* Zr3SnO4F6 (Fm-3m): r2SCAN field gradient's asymmetry (O) 0.00, quadrupole coupling size (O) 1.06 MHz, highest NQR line (O) 0.318 MHz, field gradient Vzz (F) 8.39 ×10²¹ V/m², field gradient's asymmetry (F) 0.09
* CaAg4In2Ga (R-3m): r2SCAN field gradient's asymmetry (Ga) 0.00, quadrupole coupling size (Ga) 4.15 MHz, highest NQR line (Ga) 2.07 MHz
* HfMn2Pt9 (P4/mmm): r2SCAN field gradient's asymmetry (Hf) 0.00, field gradient Vzz (Mn) 0.04 ×10²¹ V/m², field gradient's asymmetry (Mn) 0.00